Computed values

orthorhombic Be₂CuBS₄ [Pmn2₁] by r2SCAN meta-GGA → unit cell volume 228.6 Å³, number of atoms in the cell 16
monoclinic Ti₂HfN₂ [C2/m] by r2SCAN-L → conventional cell volume (10 atoms) 123.1 Å³, volume per atom 12.31 Å³
orthorhombic CdZnLi₂Rb₂Se₄ [C222] by DFT (PBEsol) → volume of the conventional unit cell 498.2 Å³, number of formula units Z 2
orthorhombic VLi₃O₄ [Pmn2₁] by r2SCAN+rVV10 → cell volume V (16 atoms) 165.4 Å³
cubic InNiPdZn [F4̄3m] by HSE06 hybrid DFT → unit cell volume (16 atoms) 237.0 Å³, volume per atom 14.81 Å³
BiSbSe2Te [R3m] by MACE-MPA-0+D3(BJ) (machine-learned potential) → unit cell volume (hexagonal axes) 436.2 Å³, number of formula units Z 3
rock-salt SnTe [Fm-3m] by PET-OMat-S (machine-learned potential) → unit cell volume (8 atoms) 262.8 Å³, volume per atom 32.84 Å³
Sr2In6Sn [P-3m1] by MS-PBEl → cell volume V (9 atoms) 260.7 Å³
monoclinic MoV₂O₈ [C2] by r2SCAN meta-GGA → unit cell volume (22 atoms) 347.6 Å³, volume per atom 15.80 Å³
K2TiF6 [Fm-3m] by DFT (PBEsol) → unit cell volume 566.4 Å³, number of atoms in the cell 36, volume per atom 15.73 Å³
monoclinic K₂Si₂O₅ [Cc] by vdW-DF3-opt2 → conventional cell volume (Z = 12) 1636 Å³
YSc3O6 [R-3] by r2SCAN meta-GGA → conventional cell volume (hexagonal axes) 397.1 Å³, number of formula units Z 3
rhombohedral ZnCaSeTe [R3m] by DFT (PBEsol) → cell volume V (hexagonal axes) 367.9 Å³, number of formula units Z 3
monoclinic ordered YInSe₂.₅S₀.₅ [Cm] by PET-OMAD-S+D3(BJ) (machine-learned potential) → unit cell volume (20 atoms) 525.3 Å³, volume per atom 26.27 Å³
Cd3MnTe4 [Pmm2] by DFT (PBEsol) → conventional cell volume 262.8 Å³, number of atoms in the cell 8
CrVO4 [Pmn21] by r2SCAN+U → cell volume (24 atoms) 238.8 Å³, volume per atom 9.950 Å³
trigonal ordered In₀.₅Ga₀.₅Sb₀.₅As₀.₅ [P3m1] by DFT (PBE) → unit cell volume 119.3 Å³, number of atoms in the cell 4
trigonal Ga₇Fe₈BTe₈O₄₈ [P3] by HSE06 hybrid DFT → conventional cell volume 757.4 Å³, number of atoms in the cell 72, volume per atom 10.52 Å³
orthorhombic PdSiTe [Pca2₁] by DFT (PBEsol) → volume of the unit cell 235.3 Å³, number of formula units Z 4
monoclinic GeZn₆O₇ [C2/m] by DFT (PBE) → unit cell volume (28 atoms) 298.6 Å³
MoCu5 [Cmmm] by DFT (PBEsol) → unit cell volume 146.1 Å³, number of atoms in the cell 12, volume per atom 12.18 Å³
monoclinic SnAu₄Mg₂ [C2/m] by r2SCAN meta-GGA → unit-cell volume 517.4 Å³, number of formula units Z 4, volume per atom 18.48 Å³
monoclinic AlInAu₃ [P2₁/m] by DFT (PBEsol) → cell volume (10 atoms) 185.6 Å³, volume per atom 18.56 Å³
rhombohedral SnRbSb [R3m] by r2SCAN+rVV10 → cell volume (hexagonal axes) 345.2 Å³, number of atoms in the cell 9